Calculated properties

hexagonal Zr3Mn2In3 [#189] by r2SCAN → magnetic moment per formula unit 4.33 μB
trigonal FeVI [#164] by r2SCAN+rVV10 → magnetic moment 0.76 μB per formula unit
tetragonal Dy2Mo3O12 [#113] by r2SCANh (remark: 4f moments left out) → total magnetic moment 0.00 μB per formula unit
tetragonal Cu3Ga4Se8 [#81] by r2SCAN+rVV10 → magnetic moment per formula unit 0.00 μB
rhombohedral LuTiO3 [#148] by r2SCAN (remark: the magnetic order is undecided) → total spin moment per formula unit 1.0 μB
hexagonal Ba3Fe2WO9 [#186] by PBE+U → magnetic moment 0.00 μB/formula unit
monoclinic SrTa2Si4O14 [#7] by HSEsol → total spin moment 0.00 μB/formula unit
orthorhombic Cu2Ta2Se5 [#63] by r2SCAN+rVV10 → net magnetic moment 0.00 μB per formula unit